Computed values

According to DFT (r2SCAN), Sc2MgRh (space group Immm) has a mean Bader charge on scandium atoms of 1.19 e and a mean Bader charge on rhodium atoms of -3.18 e.